Simulation summary

According to r²SCAN+rVV10, C<sub>8</sub>H<sub>24</sub>MnN<sub>2</sub>Se<sub>10</sub>Sn<sub>4</sub> in I-4 has an occupation n_2p per N atom of 2.3, a VBM-referenced center of mass of the occupied N 2p partial DOS of -7.66 eV, an occupation n_1s per H atom of 0.6, a VBM-referenced center of mass of the occupied H 1s partial DOS of -6.73 eV, an occupation n_3d per Mn atom of 5.3 and a VBM-referenced center of mass of the occupied Mn 3d partial DOS of -2.51 eV.
At the HSE06 level, N on Se's site in Cu2HfTe2Se in C2/m shows a (0/-) level relative to the valence band maximum of 0.02 eV and a (0/-) level's depth below the conduction band minimum of 0.86 eV.